## WOBr2I2 (space group No. 12)
rVV10 results
cell volume per atom: 29 Å³/atom

## C8H10N4O4 (space group No. 2)
r²SCAN+rVV10 results
E(VB) − E(VB−1): 0.00 eV

## A15 PtMo3, scandium at the molybdenum position (Sc_Mo), 1 in 24
DFT (r2SCAN) results
density of states within about 0.4 eV of the Fermi energy: 0.976 states/eV per atom

## ZnAuPtTi (space group No. 216)
DFT (r2SCAN) results
cell volume per atom: 16 Å³/atom

## C17H12F4O (space group P-1)
r²SCAN+rVV10 shifted to the HSE06 gap results
index of refraction at 589 nm along a principal axis tilted 45° from a: 1.51
n (λ = 589 nm, E along another direction 45° from a): 1.82
principal refractive index at 589 nm (axis inclined 37° to c): 2.39

## Ba6ZrS8 (space group Fm-3m), (100) surface, ending in Ba2ZrS4 over S, from the bulk band edges
r²SCAN+rVV10 results
surface IP: 5.0 eV

## Mg2NbRh4In (space group P4/mmm), neutral In-on-Nb antisite, 32-atom cell, from the pure elements
hybrid DFT (HSE06) results
remark: doubtful: it includes the strain energy of another functional's geometry
defect formation enthalpy ΔHf: -0.3 eV

## Mn7(As3O6)2(OH)8 (space group R-3)
r²SCAN+U+rVV10 results
remark: the magnetic order is undecided
largest local moment: 4.29 Bohr magnetons
Js: 0.11 T
lowest energy among non-FM spin configurations, referenced to FM: -4 meV per magnetic atom